(H3O)CoBr3 (space group R3c), element: Co | PBEsol+U+V | mean linear-response U: 6.25 eV | average metal–ligand intersite Hubbard V from linear response: 0.26 eV | d-projected weight at the valence-band maximum (VBM) within PBEsol+U+V: 2 %
Ba2FeWO6 (space group P4mm), element: Fe | PBEsol+U+V | mean linear-response U: 7.35 eV | average metal–ligand intersite Hubbard V from linear response: 1.12 eV | d-projected weight at the valence-band maximum (VBM) within PBEsol+U+V: 14 %